DFT results

SrMn6Ge6 [Cmmm] was studied in DFT-r2SCAN, where its compression modulus equals 62 GPa.
the calcium chromium selenide CaCr2Se4 [#10] was studied in DFT-r2SCAN, where its compression modulus equals 55 GPa.
Within DFT-PBEsol, the molybdenum cobalt silicide MoCo3Si5 [#119] is found to have a compression modulus of 202 GPa.
Within r2SCAN+rVV10, C12H12N2O2S [#2] is found to have a compression modulus of 12 GPa.
Within DFT-r2SCAN, C15 EuPd2 is found to have a compression modulus of 103 GPa.
Fe2GeSi [#123] was studied in DFT-r2SCAN, where its compression modulus equals 236 GPa.
Within r2SCAN+rVV10, Y3ZnTe2 [Immm] is found to have a compression modulus of 63 GPa.
Within DFT-r2SCAN, the yttrium nickel silicide YNi4Si [#65] is found to have a compression modulus of 169 GPa.
the barium platinum zinc germanide Ba2Pt6ZnGe [#12] was studied in DFT-r2SCAN, where its compression modulus equals 98 GPa.
Zr2Cr4Si5 [Ibam] was studied in DFT-r2SCAN, where its compression modulus equals 125 GPa.
Within DFT-r2SCAN, the zinc tin oxide Zn3Sn2O7 [#36] is found to have a compression modulus of 184 GPa.
the zinc manganese selenide ZnMnSe2 [#160] was studied in DFT-r2SCAN, where its compression modulus equals 58 GPa. In the lab, Zn0.5Mn0.5Se (alloy) shows a bulk modulus of 55 GPa (ultrasonic).
Within DFT-PBEsol, the scandium aluminum niobium oxide ScAlNb2O8 [#3] is found to have a compression modulus of 196 GPa.
Within DFT-r2SCAN, Fe4Ge3Si [#146] is found to have a compression modulus of 138 GPa.
Within DFT-r2SCAN, Ho3Al2 [P42/mnm] is found to have a compression modulus of 64 GPa.
the copper vanadium oxide Cu2V6O15 [#2] was studied in r2SCAN+U, where its compression modulus equals 95 GPa.